First-principles data

At the r2SCAN+U shifted to the HSE06 gap level, Ac$_3$Ga$_2$CrO$_9$ in P-3m1 shows a threshold energy for direct absorption of 1 per micrometer of 5.84 eV, a theoretical energy difference ΔE (absorption onset minus band gap) of 1.23 eV, a threshold energy for direct absorption of 10 per micrometer of 6.30 eV, an α$_{dir}$(589 nm) of 0.00 per μm and a photovoltaic efficiency limit of a 0.5 μm film from direct optical transitions of 0.0 %. At the r2SCAN shifted to the HSE06 gap level, Ba$_6$O$_5$Se in C2/m shows a threshold energy for direct absorption of 1 per micrometer of 3.33 eV, a theoretical energy difference ΔE (absorption onset minus band gap) of 0.09 eV, a threshold energy for direct absorption of 10 per micrometer of 4.15 eV, an α$_{dir}$(589 nm) of 0.00 per μm and a photovoltaic efficiency limit of a 0.5 μm film from direct optical transitions of 2.0 %. At the r2SCAN+U shifted to the HSE06 gap level, NaMnCrCl$_6$ in P-31c shows a threshold energy for direct absorption of 1 per micrometer of 3.39 eV, a theoretical energy difference ΔE (absorption onset minus band gap) of 0.07 eV, a threshold energy for direct absorption of 10 per micrometer of 3.50 eV, an α$_{dir}$(589 nm) of 0.00 per μm and a photovoltaic efficiency limit of a 0.5 μm film from direct optical transitions of 1.1 %. According to r2SCAN shifted to the HSE06 gap, 54R-ZnS has a threshold energy for direct absorption of 1 per micrometer of 3.41 eV, a theoretical energy difference ΔE (absorption onset minus band gap) of 0.03 eV, a threshold energy for direct absorption of 10 per micrometer of 4.60 eV, an α$_{dir}$(589 nm) of 0.00 per μm and a photovoltaic efficiency limit of a 0.5 μm film from direct optical transitions of 1.6 %. At the r2SCAN+rVV10 shifted to the HSE06 gap level, RbCuCdSe$_2$ in Cmme shows a threshold energy for direct absorption of 1 per micrometer of 3.52 eV, a theoretical energy difference ΔE (absorption onset minus band gap) of 0.89 eV, a threshold energy for direct absorption of 10 per micrometer of 3.79 eV, an α$_{dir}$(589 nm) of 0.00 per μm and a photovoltaic efficiency limit of a 0.5 μm film from direct optical transitions of 1.2 %. According to r2SCAN+U+rVV10 shifted to the HSE06 gap, RbMnI$_2$Br in I4cm has a threshold energy for direct absorption of 1 per micrometer of 3.75 eV, a theoretical energy difference ΔE (absorption onset minus band gap) of 0.12 eV, a threshold energy for direct absorption of 10 per micrometer of 4.13 eV, an α$_{dir}$(589 nm) of 0.00 per μm and a photovoltaic efficiency limit of a 0.5 μm film from direct optical transitions of 0.3 %. According to r2SCAN shifted to the HSE06 gap, LiBaHoS$_3$ in Cmcm (remark: 4f levels left out) has a threshold energy for direct absorption of 1 per micrometer of 3.25 eV, a theoretical energy difference ΔE (absorption onset minus band gap) of 0.53 eV, a threshold energy for direct absorption of 10 per micrometer of 4.33 eV, an α$_{dir}$(589 nm) of 0.00 per μm and a photovoltaic efficiency limit of a 0.5 μm film from direct optical transitions of 2.3 %. According to r2SCAN+U shifted to the HSE06 gap, LiUSiO$_5$ in C2/c has a threshold energy for direct absorption of 1 per micrometer of 5.19 eV, a theoretical energy difference ΔE (absorption onset minus band gap) of 1.20 eV, a threshold energy for direct absorption of 10 per micrometer of 5.38 eV, an α$_{dir}$(589 nm) of 0.00 per μm and a photovoltaic efficiency limit of a 0.5 μm film from direct optical transitions of 0.0 %. At the r2SCAN+rVV10 shifted to the HSE06 gap level, C$_8$H$_8$Cu$_3$I$_3$N$_6$S in P-1 shows a threshold energy for direct absorption of 1 per micrometer of 3.38 eV, a theoretical energy difference ΔE (absorption onset minus band gap) of 0.08 eV, a threshold energy for direct absorption of 10 per micrometer of 4.37 eV, an α$_{dir}$(589 nm) of 0.00 per μm and a photovoltaic efficiency limit of a 0.5 μm film from direct optical transitions of 1.7 %. According to r2SCAN+U shifted to the HSE06 gap, Ba$_2$Nd$_2$Fe$_4$O$_{11}$ in Cmmm (remark: 4f levels left out) has a threshold energy for direct absorption of 1 per micrometer of 3.64 eV, a theoretical energy difference ΔE (absorption onset minus band gap) of 0.29 eV, a threshold energy for direct absorption of 10 per micrometer of 3.77 eV, an α$_{dir}$(589 nm) of 0.00 per μm and a photovoltaic efficiency limit of a 0.5 μm film from direct optical transitions of 0.7 %. At the r2SCAN shifted to the HSE06 gap level, SrZnOSe in Pnma shows a threshold energy for direct absorption of 1 per micrometer of 3.26 eV, a theoretical energy difference ΔE (absorption onset minus band gap) of 0.07 eV, a threshold energy for direct absorption of 10 per micrometer of 4.28 eV, an α$_{dir}$(589 nm) of 0.00 per μm and a photovoltaic efficiency limit of a 0.5 μm film from direct optical transitions of 2.4 %. At the r2SCAN+U+rVV10 shifted to the HSE06 gap level, Na2CaMnBr6 in R3 shows a threshold energy for direct absorption of 1 per micrometer of 5.27 eV, a theoretical energy difference ΔE (absorption onset minus band gap) of 0.04 eV, a threshold energy for direct absorption of 10 per micrometer of 5.67 eV, an α$_{dir}$(589 nm) of 0.00 per μm and a photovoltaic efficiency limit of a 0.5 μm film from direct optical transitions of 0.0 %.